CuPSe (Pmn21) / r2SCAN+rVV10 / unit-cell volume: 104.5 Å³ / number of atoms in the cell: 6
Ba9Pb16Zr6Ti2O25Se2S14 (Fmm2) / r2SCAN / unit-cell volume: 5941 Å³ / number of formula units Z: 4
ZnRuO4 (P2/c) / r2SCAN / unit-cell volume (Z = 2): 127.4 Å³ / volume per atom: 10.62 Å³
MgSc2In (C2/m) / HSE06 / unit-cell volume: 180.1 Å³ / number of atoms in the cell: 8
OsRuP4 (P2/m) / PBEsol / unit-cell volume: 86.55 Å³ / number of formula units Z: 1
BaIn4Sb2 (C2/m) / MACE-MPA-0 (machine-learned potential) (remark: doubtful: it relaxed to a cell whose proportions differ from the given one's by over 8%) / unit-cell volume: 449.6 Å³ / number of atoms in the cell: 14 / volume per atom: 32.11 Å³
Ti2Cu3Al (Cmmm) / HSE12s (remark: doubtful: it relaxed to a cell whose proportions differ from the given one's by over 8%) / unit-cell volume: 171.7 Å³ / number of atoms in the cell: 12
Mn2Nb5 (R-3m) / SevenNet-l3i5 (machine-learned potential) / unit-cell volume (hexagonal axes, Z = 3): 339.0 Å³